First-principles data

At the DFT-r2SCAN level, Sc3Pd2CuAl3 (space group P-62m) shows an electronic density of states at the Fermi level N(E<sub>F</sub>) of 0.54 per eV per atom.
According to DFT-r2SCAN, a neutral oxygen vacancy defect in ferroelectric lithium niobate has a net magnetic moment of the vacancy supercell relative to the pristine supercell of 0.00 μ_B.
At the r²SCAN+rVV10 level, BiCl<sub>6</sub>Cu<sub>2</sub>Rb (space group R-3) shows a mean atomic volume of 30 Å³ per atom.
According to HSE06 + spin-orbit coupling, holes in As<sub>2</sub>Mg<sub>2</sub>Sr (space group P-3m1) has an absolute Seebeck coefficient S(T = 900 K) at doping level N = 1e+18 cm⁻³ of 644 μV K⁻¹, an absolute Seebeck coefficient S(T = 900 K) at doping level N = 1e+19 cm⁻³ of 446 μV K⁻¹, an absolute Seebeck coefficient S(T = 900 K) at doping level N = 1e+20 cm⁻³ of 257 μV K⁻¹ and an absolute Seebeck coefficient S(T = 900 K) at doping level N = 1e+21 cm⁻³ of 114 μV K⁻¹.
According to DFT-r2SCAN, KNa2BN2 (space group I4/mmm) has an elastic modulus c<sub>11</sub> of 85.4 GPa, an elastic modulus c<sub>12</sub> of 19.8 GPa, an elastic modulus c<sub>13</sub> of 36.1 GPa, an elastic modulus c<sub>33</sub> of 81.8 GPa, an elastic modulus c<sub>44</sub> of 0.8 GPa and an elastic modulus c<sub>66</sub> of 29.6 GPa.
At the PET-OMat-S (machine-learned potential) level, Al<sub>7</sub>As<sub>5</sub>Sb<sub>2</sub> (space group R3m) (at 6 GPa) shows a minimum optical phonon frequency ω<sub>min</sub> at the Γ point (imaginary modes negative) of 28.73 cm⁻¹.
According to r²SCAN+rVV10, AgS<sub>2</sub> (space group C2/m) (at 600 K) has a median v<sub>g</sub> (heat carriers, lowest-κ direction) of 1.2 km/s and a median lifetime of the phonons responsible for heat conduction along the hardest heat-flow direction of 9.5 ps.
At the DFT-r2SCAN level, BCrNO (space group Pmc2<sub>1</sub>) (at 300 K) shows a cubic anharmonicity of the forces at classical thermal amplitudes as a percentage of the harmonic term of 12, a percent 4-phonon contribution to τ⁻¹ of heat-carrying phonons of 5 and a coherence contribution to lattice thermal conductivity in percent of 1.
According to DFT-r2SCAN, La6Al16Sn16Sb21 (space group P-3m1) has a magnetization M of 0.0 μB/atom.
At the DFT-r2SCAN level, a (0001)-oriented surface of AuNi<sub>2</sub>Pd<sub>2</sub> (space group P-3m1) shows a workfunction of 4.6 eV.
At the DFT-r2SCAN level, Hf<sub>3</sub>N<sub>2</sub>O<sub>3</sub> (space group Cm) (remark: signs depend on the cell's orientation) shows a d11 coefficient of -0.2 pC/N, a d12 coefficient of 0.3 pC/N, a d13 coefficient of 0.6 pC/N, a d15 coefficient of 0.5 pC/N, a d24 coefficient of 1.2 pC/N and a d26 coefficient of 1.7 pC/N.
According to DFT-r2SCAN, Au<sub>14</sub>CuMg (space group P4/mmm) has an unscreened Drude plasma frequency ħω_p of 7.49 eV, a minimum unscreened plasma energy over polarizations of 7.36 eV, a plasmonic figure of merit −ε′/ε″ at 633 nm of 3.0, an absorptance averaged over the solar spectrum in the opaque limit of 21 %, a T<sub>vis</sub> of a 10 nm film of 55 % and a spectral width of the indefinite-permittivity range of 0.00 eV.
According to DFT-r2SCAN, B<sub>2</sub>CeOs<sub>2</sub> (space group Fddd) has a net magnetization of 0.074 T and a spin polarization P at the Fermi energy of 66 %.
At the DFT-r2SCAN level, BaCu<sub>2</sub>Ni<sub>3</sub> (space group P6/mmm) shows an unscreened Drude plasma frequency ħω_p of 3.02 eV, a minimum unscreened plasma energy over polarizations of 2.65 eV, an energy of the lowest-lying plasmon of 7.38 eV, a plasmonic figure of merit −ε′/ε″ at 633 nm of 0.03, an absorptance averaged over the solar spectrum in the opaque limit of 43 % and a T<sub>vis</sub> of a 10 nm film of 24 %.
At the HSE06+D3 level, AlB2-type vanadium diboride (space group P6/mmm) shows a G (polycrystalline average) of 301 GPa, an E<sub>iso</sub> of 696 GPa, a ν (polycrystalline) of 0.155, an elastic stiffness coefficient c<sub>11</sub> of 812 GPa, an elastic stiffness coefficient c<sub>12</sub> of 134 GPa and an elastic stiffness coefficient c<sub>13</sub> of 135 GPa. Measurements on VB2 (P6/mmm) find a Young's modulus of 510 GPa.
At the DFT-r2SCAN level, Mg<sub>2</sub>O<sub>4</sub>Zr (space group C2/m) (at 600 K) shows a lattice contribution to the thermal conductivity parallel to a of 4.3 W/(m K), a lattice thermal conductivity along the b axis of 7.8 W/(m K) and a c-axis lattice thermal conductivity of 5.6 W/(m K).
At the r²SCAN with HSE06 band edges level, lithium replacing cadmium in CdCu<sub>2</sub>GeSSe<sub>3</sub> (space group Cm) (in the growth that favours it most) shows a ΔH<sub>f</sub> (E<sub>F</sub> = E<sub>VBM</sub> + E<sub>g</sub>/2) of 0.18 eV.
At the DFT-r2SCAN level, AlAu<sub>4</sub>Ca<sub>2</sub>Si<sub>3</sub> (space group P-4m2) shows an electric field gradient (EFG) V<sub>zz</sub> at calcium nuclei of 1.06 ×10²¹ V/m², an electric field gradient asymmetry η at the calcium nucleus of 0.66, a magnitude of C<sub>Q</sub>(Ca) of 1.05 MHz, a highest Ca NQR frequency of 0.214 MHz, an electric field gradient (EFG) V<sub>zz</sub> at aluminum nuclei of -1.74 ×10²¹ V/m² and an electric field gradient asymmetry η at the aluminum nucleus of 0.00.
At the r²SCAN+rVV10 level, Cs<sub>2</sub>Se<sub>4</sub>SrU (space group P2/m) shows a mean atomic volume of 35 Å³ per atom.
At the r²SCAN+rVV10 level, Ba<sub>3</sub>OSb<sub>2</sub> (space group Pbam) shows a distance between the nearest barium and oxygen atoms of 2.52 Å and a d<sub>NN</sub>(Sb–Sb) of 2.84 Å.
According to DFT-r2SCAN, Ca<sub>2</sub>N<sub>4</sub>ScTa (space group P2/m) has an electric field gradient (EFG) V<sub>zz</sub> at scandium nuclei of 1.63 ×10²¹ V/m², an electric field gradient asymmetry η at the scandium nucleus of 0.07, a magnitude of C<sub>Q</sub>(Sc) of 8.69 MHz, a highest Sc NQR frequency of 1.86 MHz, an electric field gradient (EFG) V<sub>zz</sub> at tantalum nuclei of -21.5 ×10²¹ V/m² and an electric field gradient asymmetry η at the tantalum nucleus of 0.26.
According to DFT-r2SCAN, CsPt4Si4 (space group I422) has a mean atomic volume of 19 Å³ per atom.
According to DFT-PBEsol, TaAlN2 (space group P3m1) has a bulk modulus K of 214 GPa.
According to r²SCAN + spin-orbit coupling, scheelite-type sodium periodate has a bandgap (r2SCAN, SOC included) of 2.66 eV.